Na2Te2O5 (C2/c)
functional: r2SCAN with HSE06 band edges
p-type pinning energy E_pin(p) − E_VBM: 0.88 eV
E_C − E_F at the n-type dopability limit: 1.37 eV

CaPdPtAl2 (P4/nmm)
functional: r²SCAN
DOS(E_F) (with SOC): 0.43 per eV per atom

Ga2Ir2Si (#164)
functional: r²SCAN
DOS at E_F: 0.38 per eV per atom

AgF6Rh (#2), (010) face, F-terminated, with 2 F beneath, from the bulk band edges
functional: r²SCAN
conduction band minimum below the vacuum level: 7.98 eV

Sr3Fe2O5Br2 (I4/mmm)
functional: r2SCAN+U+rVV10
energy above the convex hull: 0.0 meV per atom
ρ: 5.14 g/cc

Co8O23Sr8 (#42)
functional: r2SCAN+U
Fermi-level DOS projected onto Sr 4d orbitals (per eV per Sr atom): 0.003
Fermi-level DOS projected onto Co 3d orbitals (per eV per Co atom): 0.10
Fermi-level DOS projected onto O 2p orbitals (per eV per O atom): 0.10

Au2MnZn (#225)
functional: r²SCAN
μ_0M: 0.78 T
spin polarization P at the Fermi energy: -23 %
observed: Au2MnZn (B2, Pm-3m): saturation moment per atom 1.15 μB

Ag2RuY2 (#139)
functional: r²SCAN
lightness (L*): 76
a* value: 2
yellowness (b*): 9
C* (CIELAB color): 9

As2Sr4Te (#227), evaluated at temperature T = 300 K
functional: r2SCAN+rVV10
lattice thermal conductivity: 2.1 W/m·K
κ_L (isotopically pure): 2.1 W/m·K
lattice thermal conductivity at a grain size of 100 nm: 1.5 W/m·K
phonon thermal diffusivity: 2.2 mm²/s
isochoric heat capacity Cv: 0.98 MJ/(m³ K)
heat-capacity-weighted anharmonic phonon linewidth as a percentage of frequency: 1.4

MnS6Ti2Tl2 (#12)
functional: r²SCAN
absolute value of the spin moment μ_S at the Mn site (SOC included): 4.21 μ_B
net μ_spin (SOC): 4.99 μB per formula unit

BrClHNa (#8)
functional: PBEsol
hole effective mass m_h* harmonically averaged over directions: 1.923 m_e
Voigt–Reuss–Hill shear modulus: 3.01 GPa
Young's modulus (Voigt–Reuss–Hill average): 8.39 GPa
ν_VRH: 0.394
polycrystalline longitudinal elastic wave velocity v_l: 2.756 km s⁻¹

EuAuSn (Imm2)
functional: r²SCAN
⟨q_Bader⟩(Eu): 1.35 e
⟨q_Bader⟩(Au): -1.12 e
⟨q_Bader⟩(Sn): -0.23 e

Al2La2Pd3Pt (#156)
functional: r²SCAN
lightness (L*): 71
a* value: 10
yellowness (b*): 4
C* (CIELAB color): 10

Bi2O12W3 (#14)
functional: HSE06
volume per atom: 14.3 A^3/atom

monoclinic copper germanium sulphide
functional: AM05
second-order elastic constant C33: 143 GPa
second-order elastic constant C44: 30.3 GPa
second-order elastic constant C66: 42.3 GPa

BaAg2SiS4 (I222)
functional: r²SCAN
Si–S nearest-neighbor distance: 2.13 Å
Ag–S nearest-neighbor distance: 2.50 Å
Ba–S nearest-neighbor distance: 3.29 Å

Ga3N2O2F11 (P21/c)
functional: HSE06
theoretical smallest direct band-gap energy E_g,dir: 5.35 eV

Ir2Ni (#164), (11-20) in-plane biaxial strain of +0.75%
functional: r2SCAN+rVV10
DOS within ~0.2 eV of E_F: 1.183 states/eV per atom
average v_F: 4.249 10⁵ m/s
energy relative to the unstrained structure: 3.043 meV per atom
average in-plane stress (σ_xx + σ_yy)/2 (tensile > 0): 4.938 GPa

AgBa2O4Sc (#123)
functional: HSE06
lowest q = 0 optical phonon frequency ν_opt (minus sign if imaginary): 74.54 1/cm

KLiO (#64)
functional: r2SCAN shifted to the HSE06 gap
direct absorption edge (α = 1 μm⁻¹): 4.17 eV
theoretical optical absorption onset relative to E_g: 0.04 eV
direct absorption edge (α = 10 μm⁻¹): 5.35 eV
linear absorption coefficient (direct transitions, 589 nm): 0.00 per μm
ideal PCE at 0.5 μm absorber thickness (direct transitions only): 0.0 %

B2O5Si (#36)
functional: HSE06
theoretical smallest direct band-gap energy E_g,dir: 9.09 eV

CuV5 (#65)
functional: r2SCAN+SOC
DOS within ~0.2 eV of E_F: 1.116 states/eV per atom

NiTa8 (#139), (110) face, 20.2 Å thin film
functional: r2SCAN+rVV10
workfunction: 4.99 eV

Mo3Nb4W2 (#164)
functional: r²SCAN
remark: metallic, and in good metals electrons carry most of the heat
electronic thermal conductivity from the Wiedemann–Franz law at room temperature: 140 W/m·K
ratio of bulk to shear moduli (K/G): 2.56
v_l: 5.63 km s⁻¹
shear-wave speed c_s: 2.85 km s⁻¹
average sound velocity: 3.20 km s⁻¹
Debye temperature T_D: 373 K
amorphous limit of the lattice thermal conductivity: 0.97 W/m·K

Co2Pt2O7 (Fd-3m)
functional: r²SCAN
magnetic ordering temperature in the mean-field approximation: 202 K
Curie-Weiss temperature θ_CW: 202 K
bandwidth of the spin-wave dispersion: 63 meV

MgSe3Zn2 (#119), copper-for-magnesium substitution (Cu_Mg), doped with 20% copper
functional: PBEsol+D3
remark: doubtful: the moment doesn't fit the electron count, so bands are partly filled on this k-mesh
net spin magnetic moment per cell: 0.741 μ_B
maximum spin magnetic moment on a single atom: 0.211 μ_B

FeMoV6 (#65)
functional: r²SCAN
intraband plasma frequency: 5.31 eV
r.m.s. Fermi speed: 3.67 ×10⁵ m/s
λ × ρ_0: 7.20 ×10⁻¹⁶ Ω m²
minimum unscreened plasma frequency: 4.79 eV
ω_p,max: 5.91 eV
ρλ along the most favorable axis: 6.12 ×10⁻¹⁶ Ω m²

Cu4Y3Zr (#123)
functional: r²SCAN
imaginary part of the interband dielectric function at 0.5 eV: 82
imaginary part of the interband dielectric function at 0.75 eV: 63
imaginary part of the interband dielectric function at 1 eV: 35
imaginary part of the interband dielectric function at 1.25 eV: 18
imaginary part of the interband dielectric function at 1.5 eV: 11
imaginary part of the interband dielectric function at 2 eV: 8.8

Ba3O9Pt2Sr (#164)
functional: r²SCAN
relative change in magnetic moment per unit volumetric strain, (dM/M)/(dV/V): 0.06
modulus of hydrostatic compression: 117 GPa

BaSe5Sm2Zn (#140)
functional: r2SCAN+rVV10
ρ: 6.47 g/cc
E_compound − E_competing phases: 41 meV per atom

AlC3Sc3 (#51)
functional: r²SCAN
DOS at E_F: 0.26 per eV per atom

AgGa4Sc (#71)
functional: r²SCAN
electric field gradient (EFG) V_zz at scandium nuclei: -0.44 ×10²¹ V/m²
electric field gradient asymmetry η at the scandium nucleus: 0.26
size of the Sc NMR quadrupolar coupling C_Q: 2.32 MHz
highest pure quadrupole resonance frequency of scandium: 0.494 MHz
electric field gradient (EFG) V_zz at silver nuclei: -3.69 ×10²¹ V/m²
electric field gradient asymmetry η at the silver nucleus: 0.44